At the SevenNet-l3i5 (machine-learned potential) level, La<sub>2</sub>PtN<sub>2</sub> (Fmmm) shows a unit cell volume of 365.1 Å³, a number of atoms in the cell of 20 and a volume per atom of 18.26 Å³.

At the r²SCAN level, α-quartz-type GaAsO<sub>4</sub> (P3<sub>1</sub>21) shows a unit cell volume (Z = 3) of 247.5 Å³.

According to r²SCAN, SrCaSn3 (Cmcm) has a unit cell volume (20 atoms) of 649.6 Å³.

At the GGA-PBE level, Y<sub>2</sub>Mg<sub>5</sub>Pt<sub>5</sub>Sn<sub>3</sub> (P3m1) shows a unit cell volume of 326.2 Å³ and a number of formula units Z of 1.

According to r²SCAN, LaMg<sub>2</sub>ZnP<sub>3</sub> (P6<sub>3</sub>/mmc) has a unit cell volume (Z = 2) of 317.4 Å³.

According to r2SCAN+rVV10, Ba2Ag5BiSe5S (Cm) has a unit cell volume (28 atoms) of 708.5 Å³.

According to GGA-PBEsol, Mn<sub>5</sub>Co (Amm2) has a unit cell volume (12 atoms) of 122.4 Å³ and a volume per atom of 10.20 Å³.

At the r²SCAN level, HfGeCl6 (R3) shows a unit cell volume (hexagonal axes) of 687.8 Å³ and a number of atoms in the cell of 24.

At the HSE12s level, Cu<sub>3</sub>Mn (R-3m) (remark: not the ground state) shows a unit cell volume (hexagonal axes) of 164.7 Å³, a number of atoms in the cell of 12 and a volume per atom of 13.72 Å³.

According to GGA-PBE, LiAu<sub>2</sub> (P6/mmm) has a unit cell volume (3 atoms) of 54.35 Å³.

At the r²SCAN level, LiNi5 (R32) shows a unit cell volume (hexagonal axes, 18 atoms) of 189.7 Å³.

At the r²SCAN level, Ti<sub>3</sub>Ag (P6<sub>3</sub>/mmc) shows a unit cell volume of 136.3 Å³, a number of atoms in the cell of 8 and a volume per atom of 17.04 Å³.

At the HSE06 level, TcAs<sub>4</sub> (Cc) shows a unit cell volume (Z = 8) of 763.2 Å³.

At the MACE-MPA-0 (machine-learned potential) level, Sc4SnSb2Se (I-42m) shows a unit cell volume (16 atoms) of 551.0 Å³.

At the rev-vdW-DF2 level, cassiterite (SnO<sub>2</sub>) shows a unit cell volume (6 atoms) of 76.41 Å³.

At the GGA-PBE level, thortveitite-type Mg<sub>2</sub>As<sub>2</sub>O<sub>7</sub> shows a unit cell volume of 270.1 Å³ and a number of formula units Z of 2.

According to GGA-PBEsol, RuAl2 (I4/mmm) has a unit cell volume of 82.42 Å³ and a number of atoms in the cell of 6.

At the r²SCAN level, Cd<sub>2</sub>AsCl (R-3m) shows a unit cell volume (hexagonal axes) of 284.7 Å³ and a number of atoms in the cell of 12.

At the GGA-PBE level, MoAu (R-3m) shows a unit cell volume (hexagonal axes) of 101.3 Å³ and a number of formula units Z of 3.

At the GGA-PBEsol level, Ni3Pd (P63/mmc) shows a unit cell volume (Z = 2) of 92.38 Å³ and a volume per atom of 11.55 Å³.

According to r²SCAN, Ge64O (P-43m) has a unit cell volume of 1470 Å³ and a number of formula units Z of 1.

According to GGA-PBE, RhAgCd<sub>4</sub> (I4/mmm) has a unit cell volume of 274.1 Å³, a number of atoms in the cell of 12 and a volume per atom of 22.84 Å³.

At the HSE06 level, Pd<sub>2</sub>AlSi (P2<sub>1</sub>/c) shows a unit cell volume of 238.9 Å³, a number of formula units Z of 4 and a volume per atom of 14.93 Å³.

At the GGA-PBEsol level, K2TaNbO6 (R3m) shows a unit cell volume (hexagonal axes) of 382.1 Å³ and a number of formula units Z of 3.

According to r2SCAN+D3(BJ), CuF<sub>2</sub> (Cmce) has a unit cell volume of 134.2 Å³ and a number of formula units Z of 4.

According to LDA, K<sub>5</sub>AgS<sub>3</sub> (P-62m) has a unit cell volume of 266.7 Å³ and a number of formula units Z of 1.

According to PET-OMat-S (machine-learned potential), Au<sub>2</sub>GeTe<sub>3</sub> (Imm2) has a unit cell volume (Z = 2) of 376.3 Å³.

At the MS0 level, Pd<sub>3</sub>Te<sub>8</sub> (R-3) shows a unit cell volume (hexagonal axes) of 804.6 Å³ and a number of atoms in the cell of 33.

At the MACE-MPA-0 (machine-learned potential) level, TaMo<sub>2</sub>N<sub>3</sub> (P-62m) shows a unit cell volume of 61.80 Å³ and a number of formula units Z of 1.

At the r2SCAN+U level, Sr<sub>16</sub>Co<sub>7</sub>PdMo<sub>8</sub>O<sub>48</sub> (P-1) shows a unit cell volume of 998.4 Å³ and a number of atoms in the cell of 80.

At the AM05 level, Ba<sub>3</sub>SnO<sub>4</sub> (I4/mmm) shows a unit cell volume (Z = 2) of 311.7 Å³.

At the r2SCAN+rVV10 level, BaAuZn<sub>3</sub> (I4mm) shows a unit cell volume (10 atoms) of 217.2 Å³ and a volume per atom of 21.72 Å³.